r2SCAN+U predicts that Na2BiCrF8 (space group Cmmm) has a saturation magnetic polarisation J_s of 0.20 T.

hybrid DFT (HSE06) predicts that Ba2MgS2Br2 (space group No. 139) has a calculated E_g of 3.41 eV.

DFT (r2SCAN) predicts that Er(ClO4)3 (space group P63/m) has a ratio of bulk to shear moduli (K/G) of 1.76, a longitudinal sound velocity of 4.08 km/s, a transverse wave speed c_T of 2.32 km/s, an average acoustic velocity of 2.58 km/s, a Debye temperature T_D of 329 K and a minimal lattice thermal conductivity (k_min) of 0.89 W/m·K.

r2SCAN+rVV10 with HSE06 band edges predicts that Mg at the Al position in In7AlP8 (space group No. 216) (in the growth environment that most promotes this defect) has a formation energy at the VBM for charge state 0 of 0.95 eV and a formation energy at the VBM for charge state -1 of 1.01 eV.

hybrid DFT (HSE06) gives SrScS2 (space group Imma) (C2/m order) (remark: doubtful: it includes the strain energy of another functional's geometry) a heat of formation of -2.02 eV per atom.

DFT (r2SCAN) gives Zr3Ti2Ir3 (space group P63/mcm) an a of 7.893 Å and a lattice parameter c of 5.284 Å.

DFT (r2SCAN) gives Hf2RhCu3 (space group No. 99) a R(450 nm) of 50 %, a R(550 nm) of 44 %, a R(633 nm) of 46 % and a R(650 nm) of 45 %.

DFT (r2SCAN) gives Pd6AuSn (space group No. 12) a Fermi-level density of states g(E_F) in the presence of SOC of 0.58 per eV per atom.

DFT (r2SCAN) gives BaPb3O4 (space group No. 190) a heat of formation of -1.68 eV per atom.

r2SCAN shifted to the HSE06 gap gives K2Zn2Be2Si3O11 (space group No. 74) a refractive index at 589 nm for light polarized along a of 1.64, an index of refraction for b-polarized light (589 nm) of 1.62 and a n_c(589 nm) of 1.62.

DFT (r2SCAN) predicts that Hf2MoIr (space group No. 225) has a bare Drude plasma energy of 5.47 eV, an energy of the lowest plasmon mode of 14.29 eV, an α_s (opaque sample) of 44 %, a daylight transmittance of a 10 nm film of 22 % and a mean ε2 over 800–2500 nm (interband only, no Drude term) of 23.

DFT (r2SCAN) gives RaAl4S7 (space group Pmn21) (remark: without LO-TO splitting) a highest-frequency Γ mode without LO–TO splitting of 555 cm^-1.

HSE06 + SOC gives ZrTi2Ni2Pd2As4 (space group No. 6) an intrinsic S at room temperature of -3 μV K⁻¹, an intrinsic S at 600 K of -1 μV K⁻¹ and an intrinsic S at 900 K of 1 μV K⁻¹.

DFT (r2SCAN) predicts that half-Heusler HfCoSb (remark: signs depend on the cell's orientation) has a piezoelectric strain coefficient d14 of -4.0 pC/N.

r2SCAN+rVV10 predicts that Cmc21 SrBi2Ta2O9(100) on P21/m HfSe3(001) has a shortest nearest-neighbour distance across the interface of 3.11 Å.

DFT (r2SCAN) gives VMoNi14 (space group No. 123) a net spin moment of 0.00 μ_B/atom.

r2SCAN with HSE06 band edges gives S on the N site in sodalite-type Mg4P6N12S (in the growth environment that most promotes this defect) a defect formation energy E^f for a mid-gap Fermi level of 2.54 eV.

r2SCAN+rVV10 with HSE06 band edges predicts that NiF2(100) on a CuCrO2(1-102) substrate has a valence-band offset (NiF2 minus CuCrO2) of -2.59 eV and a conduction-band offset (NiF2 minus CuCrO2) of 0.14 eV.

DFT (r2SCAN) predicts that CaTeO4 (space group No. 60) (at 300 kelvin) has a wavenumber below which modes carry 50% of the heat in a polycrystal with 100 nm grains of 70 cm^-1 and a wavenumber below which modes carry 90% of the heat in a polycrystal with 100 nm grains of 224 cm^-1.

G0W0 from r2SCAN, with spin-orbit coupling where it matters, at 300 K gives Mg3InAsSe3 (space group No. 160) (start: r²SCAN, carriers: electrons) a m*_DOS (electrons, G0W0) of 0.14 m₀.

r2SCAN+U+rVV10 predicts that V6O5F19 (space group P1) has a ρ of 3.46 g/cc.

r2SCAN+rVV10 predicts that K3Na2TlCl6 (space group No. 12) has a zz component of the Na electric-field-gradient tensor in its principal axis system of 0.22 ×10²¹ V/m², an asymmetry parameter of the electric field gradient at Na of 0.71, a magnitude of e²qQ/h at the Na site of 0.544 MHz, a highest nuclear quadrupole resonance frequency of sodium of 0.294 MHz, a zz component of the Tl electric-field-gradient tensor in its principal axis system of -4.77 ×10²¹ V/m² and an asymmetry parameter of the electric field gradient at Tl of 0.56.

r2SCAN+U predicts that the brannerite-type MnV2O6 (001) surface (top layer O, then V) has a magnetic moment within the atomic spheres of the uppermost Mn atoms of 4.09 μ_B.

DFT (r2SCAN) predicts that Ca10(PO4)6Se (space group P-3) has a linear strain along a (%) per 1% increase in volume of 0.40 and a linear strain along c (%) per 1% increase in volume of 0.19.